Computed values

Q: What does r2SCAN give for Fe3Pd12Pt [P4/mmm]?
A: The energy above hull (E_hull) is 24 meV per atom, the cohesive energy is 4.44 eV/atom, the density of states at the Fermi energy is 0.75 per eV per atom, the band value of the electronic specific heat coefficient is 28.2 mJ/(mol K²), the ρ is 11.7 g/cm³ and the ΔE_f with SOC is -0.128 eV/atom.

Q: What does r2SCAN give for Ca3Pd2In9 [Immm]?
A: The energy above hull (E_hull) is 51 meV per atom, the cohesive energy is 3.10 eV/atom, the density of states at the Fermi energy is 0.28 per eV per atom, the band value of the electronic specific heat coefficient is 9.2 mJ/(mol K²) and the ρ is 6.80 g/cm³.

Task: estimate the r2SCAN result for Cu5RhY6 [Cmmm].
Answer: energy above hull (E_hull) 23 meV per atom, cohesive energy 4.47 eV/atom, density of states at the Fermi energy 0.65 per eV per atom, band value of the electronic specific heat coefficient 18.4 mJ/(mol K²) and ρ 6.40 g/cm³

Task: estimate the PBEsol+DMFT result for MoTe4V [P-6m2] (-1.5% [1-100] uniaxial strain).
Answer: γ_el 19.560 mJ/(mol K²)